With r2SCAN+U, we obtain for O9Sc4V2 [P-3c1] an average Bader charge of Sc of 2.09 e, an average Bader charge of V of 1.95 e and an average Bader charge of O of -1.36 e.
Calculations on B2Pd3Pt [Pm] with r²SCAN yield an average Bader charge of Pd of -0.05 e, an average Bader charge of Pt of -0.43 e and an average Bader charge of B of 0.29 e.
With r²SCAN, we obtain for CaRhGa3 [I4mm] an average Bader charge of Ca of 1.42 e, an average Bader charge of Rh of -1.16 e and an average Bader charge of Ga of -0.08 e.
Calculations on BiCrS2 [R-3m] with r²SCAN yield an average Bader charge of Bi of 0.49 e, an average Bader charge of Cr of 1.42 e and an average Bader charge of S of -0.95 e.